crystal, symmetry, method, remark, total magnetic moment [μB per formula unit]
CrTe₇S₇O₂₉(SO₃), P1, r2SCAN, the magnetic order is undecided, 2.00